Simulation summary

compound & space group & method & EFG Vzz (Sb) [×10²¹ V/m²] & EFG asymmetry (Sb) & absolute value of the nuclear quadrupole coupling constant of antimony [MHz] & highest ν_NQR(Sb) [MHz] \\
\hline
Mn₄SiSb₂ & I4/mcm & r²SCAN & 10.5 & 0.92 & 138 & 36.9 \\